Computed values

rhombohedral ordered Ge0.3Si0.7 in R3m, +1.5% biaxial strain in the (0001) plane
functional: HSE06
lowest zone-center optical phonon frequency (negative if imaginary): 66.68 cm⁻¹

monoclinic AgAsCO in P21/m
functional: r2SCAN+D3(BJ)
lowest zone-center optical phonon frequency (negative if imaginary): 24.25 cm⁻¹

monoclinic Mg2ScPd2 intermetallic in C2/m, +1.6% uniaxial strain along [001]
functional: r2SCAN
lowest zone-center optical phonon frequency (negative if imaginary): 84.99 cm⁻¹

rhombohedral copper tin sulfide CuSnS3 in R-3, -2.25% uniaxial strain along [0001]
functional: r2SCAN+D3(BJ)
lowest zone-center optical phonon frequency (negative if imaginary): 66.43 cm⁻¹

cubic Pt7Ni intermetallic in Fm-3m, +1% biaxial strain in the (001) plane
functional: MACE-MPA-0 (machine-learned potential)
lowest zone-center optical phonon frequency (negative if imaginary): 64.46 cm⁻¹

orthorhombic cadmium mercury zinc selenide CdHg3ZnSe5 in Imm2
functional: PET-MAD-S 1.6 (machine-learned potential)
lowest zone-center optical phonon frequency (negative if imaginary): 19.10 cm⁻¹

tetragonal Ni2CuAl intermetallic in I4/mmm, -0.5% biaxial strain in the (001) plane
functional: HSE06
lowest zone-center optical phonon frequency (negative if imaginary): 196.7 cm⁻¹

tetragonal ordered ZnS0.5Se0.5 in P-4m2
functional: PBEsol
lowest zone-center optical phonon frequency (negative if imaginary): 69.52 cm⁻¹
lattice thermal conductivity at 300 K, averaged over x, y and z: 18.37 W/m·K
κ_lat ⊥ c at 300 K: 19.02 W/m·K
average lattice thermal conductivity of the isotopically pure crystal at 300 K: 19.25 W/m·K

orthorhombic silicon disulfide in Ibam, -3% uniaxial strain along [100]
functional: r2SCAN+D3(BJ)
lowest zone-center optical phonon frequency (negative if imaginary): 88.67 cm⁻¹

rhombohedral barium hexafluorohafnate in R-3m
functional: r2SCAN
remark: doubtful: two programs disagree under PBEsol
lowest zone-center optical phonon frequency (negative if imaginary): -58.33 cm⁻¹

MgZnSSe in R3m, -1.5% biaxial strain in the (10-10) plane
functional: PBEsol
lowest zone-center optical phonon frequency (negative if imaginary): 35.91 cm⁻¹
orientationally averaged electronic relative permittivity εr,∞: 5.574
zero-frequency electronic refractive index (directional average): 2.361

rhombohedral CuInAl3GaO8 in R3m, -1.5% biaxial strain in the (0001) plane, other dimensions held
functional: PBEsol
lowest zone-center optical phonon frequency (negative if imaginary): 91.71 cm⁻¹